First-principles data

MgHfPtZn (F-43m) by r²SCAN -> energy of formation -0.68 eV/atom
Hf$_{2}$TiN$_{2}$ (R$\bar{3}$m, #166) by optB86b-vdW -> energy of formation -1.60 eV/atom
CsHf$_{2}$Cl$_{9}$ (P2/c, #13) by r2SCAN+rVV10 -> energy of formation -2.26 eV/atom
Sc$_{2}$TaRh$_{3}$ (Cmmm, #65) by r²SCAN -> energy of formation -0.82 eV/atom
La$_{2}$Ti$_{3}$O$_{9}$ (P2$_{1}$, #4) by r²SCAN -> energy of formation -3.49 eV/atom
PbTiO$_{4}$ (Pca2$_{1}$, #29) by r2SCAN+rVV10 -> energy of formation -2.18 eV/atom
rock-salt BaO (Fm-3m) by PET-OMat (a learned potential that was trained on PBE), at its own relaxed structure and not DFT's -> energy of formation -2.47 eV/atom; vs experimental value: formation enthalpy = -548.1 kJ/mol, or -2.84 eV/atom (cubic, 298 K)
PdPt$_{8}$Al$_{2}$ (C2/m, #12) by r²SCAN -> energy of formation -0.51 eV/atom
W$_{3}$Sn$_{2}$ (P$\bar{3}$m1, #164) by r²SCAN -> energy of formation 0.05 eV/atom
NaCl-type SrTe by HSE (remark: doubtful: it includes the strain energy of another functional's geometry) -> energy of formation -1.95 eV/atom
Cu$_{2}$HgSnS$_{2}$Se$_{2}$ (Fmm2, #42) by MACE-MPA-0 (machine-learned potential) -> energy of formation -0.29 eV/atom
CaAl$_{2}$As$_{2}$ (P6$_{3}$/mmc, #194) by r2SCAN+rVV10 -> energy of formation -0.82 eV/atom